Computed values

formula & space group & functional & result \\
\hline
hexagonal AgGdCaF$_{6}$ & P-6 & r2SCAN meta-GGA & T$_{ord}$ (mean field) 1.7 K; θ$_{CW}$ -1.7 K; bandwidth of spin-wave excitations 0.13 meV; maximum spin-wave velocity 0.068 km/s; magnon velocity (minimum) 0.01 km/s \\
Cs2Y7CBr18 & R-3 & r2SCAN meta-GGA & T$_{ord}$ (mean field) 96 K; θ$_{CW}$ 93 K; bandwidth of spin-wave excitations 405 meV \\
trigonal Zr$_{2}$InBa$_{3}$O$_{9}$ & P-3m1 & r2SCAN meta-GGA & T$_{ord}$ (mean field) 94 K; θ$_{CW}$ 94 K; bandwidth of spin-wave excitations 610 meV \\
tetragonal Al$_{2}$CuMn & P4/mmm & r2SCAN meta-GGA & T$_{ord}$ (mean field) 1150 K; θ$_{CW}$ 1150 K; bandwidth of spin-wave excitations 354 meV \\
monoclinic C$_{14}$H$_{10}$CoN$_{6}$O$_{4}$ & Cc & r2SCAN+rVV10 & T$_{ord}$ (mean field) 44 K; θ$_{CW}$ -44 K; bandwidth of spin-wave excitations 7.5 meV; maximum spin-wave velocity 5.1 km/s; magnon velocity (minimum) 0.58 km/s \\
tetragonal AuFe$_{2}$Sc$_{5}$ & I4/mcm & r2SCAN meta-GGA & T$_{ord}$ (mean field) 972 K; θ$_{CW}$ 972 K; bandwidth of spin-wave excitations 340 meV \\
vacancy-ordered double perovskite TcCs$_{2}$Cl$_{6}$ & Fm-3m & r2SCAN+rVV10 & T$_{ord}$ (mean field) 10 K; θ$_{CW}$ -31 K; bandwidth of spin-wave excitations 3.6 meV; maximum spin-wave velocity 2.8 km/s \\
orthorhombic CrK$_{2}$As$_{2}$ & Ibam & r2SCAN meta-GGA & T$_{ord}$ (mean field) 1380 K; θ$_{CW}$ 1380 K; bandwidth of spin-wave excitations 607 meV \\